Crystal; Space group; System; Method; r2SCAN-calculated critical temperature for superconductivity at a hole doping level of 0.1 per atom [K]; Superconducting critical temperature T_c at a hole doping of 0.1 per atom (anisotropic theory, r2SCAN) [K]; e-ph coupling parameter for 0.1 doped holes per atom using the r²SCAN functional; r2SCAN logarithmically averaged phonon energy ħω_log at a doping of 0.1 holes per atom [meV]
As1 Os1 Se1; P2_1/c, no. 14; carriers: holes, per-atom: 0.1; r2SCAN meta-GGA; 1.0; 1.1; 0.41; 19.3